Computed values

Crystal & Space group & Case & Functional & Remark & Result \\
\hline
Y$_3$Pd$_2$Ag$_3$ & P-62m & - & r2SCAN & - & absorptive part of the interband relative permittivity at 3 eV 7.8; absorptive part of the interband relative permittivity at 5 eV 5.6 \\
RbBr$_6$Cl & P1 & - & r2SCAN+rVV10 shifted to the HSE06 gap & - & calculated E$_{onset}$ − E$_g$ 0.04 eV; threshold energy for direct absorption of 10 per micrometer 3.19 eV; optical absorption coefficient for vertical transitions at a wavelength of 589 nm 0.00 per μm; maximum theoretical PV efficiency for a 0.5-micrometer-thick absorber (direct absorption only) 3.9 % \\
RuRh2Zn & Cmmm & - & PBEsol & - & lowest Γ-point phonon frequency excluding acoustic modes (imaginary reported as negative) 62.92 cm^-1 \\
C5H9NO2PbS & P21 & - & r2SCAN+rVV10 shifted to the HSE06 gap & - & n(0) 1.93; electronic part of the relative permittivity (ε$_{el}$) 3.74; refractive index at 589 nm 1.99; optical birefringence (λ → ∞) 0.107; refractive-index anisotropy at 589 nm 0.138; Abbe number V$_d$ 22 \\
Ba$_2$Ag$_4$CuGe$_3$ & P-4m2 & biaxial ε$_∥$ = +1.5%, (001) plane & mBEEF & - & reflectance (589 nm) 55.35 %; refractive index at 589 nm 2.268; extinction coefficient k at 589 nm 3.105; refractive index at 193 nm 1.157; extinction coefficient k at 193 nm 1.738 \\
Ga$_2$MoWO$_8$F$_2$ & P-4m2 & +1.6% [100] uniaxial strain & r2SCAN & - & mean atomic volume 13.2 Å3/atom \\
NdP3O9·3H2O & P-6 & - & r2SCAN shifted to the HSE06 gap & 4f levels left out & threshold energy for direct absorption of 1 per micrometer 8.01 eV; calculated E$_{onset}$ − E$_g$ 0.65 eV; threshold energy for direct absorption of 10 per micrometer 8.90 eV; optical absorption coefficient for vertical transitions at a wavelength of 589 nm 0.00 per μm; maximum theoretical PV efficiency for a 0.5-micrometer-thick absorber (direct absorption only) 0.0 % \\
AgCuFe$_2$O$_4$ & P-6m2 & - & r2SCAN+U & - & average on-site force constant of Ag 135 N/m; average on-site force constant of Cu 170 N/m; average on-site force constant of Fe 225 N/m; average on-site force constant of O 204 N/m \\
HgBiSb & I4mm & - & r2SCAN+rVV10 & - & average partial charge on mercury by Bader partitioning -0.04 e; average partial charge on bismuth by Bader partitioning 0.08 e; average partial charge on antimony by Bader partitioning -0.04 e \\
Ba$_4$Ga$_2$O$_7$ & P2$_1$/c & substitutional Sn impurity at the Ga site, Wyckoff position 4e at (0.07, 0.07, 0.2) & HSE06 & - & charge-state transition level (1+/1-) referenced to the VBM 3.16 eV; charge-state transition level (1+/1-) under the CBM 1.88 eV \\
In$_2$Al$_4$N$_3$Sb$_3$ & P3m1 & - & HSE06 & - & DOS within ~0.4 eV of E$_F$ 0.273 states/eV per atom \\
altaite (PbTe) & - & - & a fit to the RPA's screening (on r2SCAN's bands) & - & inverse screening length μ 1.14 Å⁻¹ \\
Cd$_2$P$_3$I & C2/c & - & r2SCAN & - & bulk/shear modulus ratio 1.80; longitudinal wave speed c$_L$ 4.22 km/s; transverse wave speed c$_T$ 2.38 km/s; mean sound speed 2.65 km/s; T$_D$ 273 K; minimum phonon thermal conductivity 0.60 W/(m·K) \\
NaBiTe$_2$ & R-3m & - & r2SCAN + spin-orbit coupling & - & energy separation of the spin-split valence bands 0.00 meV; spin-splitting parameter α of the valence band 0.00 eV Å; spin-splitting energy ΔE (CB) 0.00 meV; conduction-band spin-splitting constant α 0.00 eV Å \\
BiInO3 & Pna21 & Cl on O's site, site 4a at 0.17 0.16 0.23, in the growth that favours it most & r2SCAN with HSE06 band edges & - & formation energy E$_f$ of the defect with charge +1 for a Fermi level at the top of the valence band 0.08 eV; formation energy E$_f$ of the defect with charge 0 for a Fermi level at the top of the valence band 3.31 eV; formation energy E$_f$ of the defect with charge -1 for a Fermi level at the top of the valence band 7.15 eV \\
MnCrV$_4$O$_{12}$ & P1 & - & r2SCAN+U & - & formation energy relative to the convex hull 46 meV/atom; density ρ 3.45 g/cm³ \\
LiPbGaF$_6$ & P-31c & - & PBE0 & - & calculated bandgap 7.22 eV \\
Sr$_2$CaWO$_6$ & P2$_1$/c & - & PBEsol & - & formation enthalpy -2.89 eV/atom \\
YAgS$_2$ & P3m1 & - & r2SCAN shifted to the HSE06 gap & - & ordinary index n$_o$ at 589 nm (E ⊥ c) 2.60; RI at 589 nm (along c) 2.62 \\
Ag$_2$(NO$_3$)Cl & Pnma & - & r2SCAN & - & occupation n_4d per Ag atom 9.9; occupied Ag 4d band center relative to the valence band maximum -1.82 eV; occupation n_2p per N atom 1.8; occupied N 2p band center relative to the valence band maximum -8.89 eV; occupation n_3p per Cl atom 5.6; occupied Cl 3p band center relative to the valence band maximum -3.17 eV \\
monoclinic HfO$_2$ & - & C$_{i}$ migration, charge state +4 & HSE06 & - & migration barrier E$_m$ in the [0 0 1] direction 0.74 eV \\
CdTe(110)/ZnGeP$_2$(110) & - & - & r2SCAN+rVV10 & - & interface separation energy 0.548 J/m²; closest atomic contact across the interface 2.45 angstrom; interface dipole Δ -0.618 eV \\
Na$_3$Mg$_2$NpS$_6$ & C2/m & - & r2SCAN shifted to the HSE06 gap & - & refractive index at 589 nm normal to the ab plane 2.32; n$_b$(589 nm) 2.55; RI at 589 nm (along a) 2.57 \\
(Ga$_{0.75}$Co$_{0.25}$)$_2$O$_3$ & C2/m & disordered solid solution & r2SCAN & - & formation enthalpy -1.85 eV/atom \\
Gd$_3$InN & Pm-3m & - & r2SCAN & - & density of states at the Fermi energy 0.31 per eV per atom \\
P63/mmc PtSb(10-11) on F-43m ScPdSb(100) & - & - & r2SCAN+rVV10 & this method failed a lab check: work of separation & interface separation energy 2.27 J/m² \\
Ca$_2$MnPt$_4$Ge$_3$ & P-4m2 & - & r2SCAN & - & occupation n_4p per Ge atom 3.2; barycentre of the filled part of the Ge 4p band referenced to the Fermi energy -3.93 eV \\
Ag$_3$Mg$_2$SbO$_6$ & P3$_1$12 & - & HSE06 & - & electronic part of the relative permittivity (ε$_{el}$) 4.51; index of refraction 2.12; birefringence magnitude 0.040; R (below E$_g$) 0.130; α$_{el}$ 20.0 Å³ per formula unit \\
Ca$_3$Pd$_6$Sn$_2$ & Im-3m & - & r2SCAN & metallic, and in good metals electrons carry most of the heat & bulk/shear modulus ratio 2.06; longitudinal wave speed c$_L$ 3.90 km/s; transverse wave speed c$_T$ 2.12 km/s; mean sound speed 2.36 km/s; T$_D$ 255 K; minimum phonon thermal conductivity 0.59 W/(m·K) \\
Ni$_4$LiSb & C2/m & - & PBEsol & - & formation enthalpy -0.16 eV/atom \\
m-ZrO$_2$ & - & substitutional Ca impurity at the Zr site & HSE06 & - & total magnetic moment in charge state -2 0 μB \\
RbFeZrSe$_3$ & P2$_1$/m & - & HSE06 & - & calculated bandgap 0.92 eV \\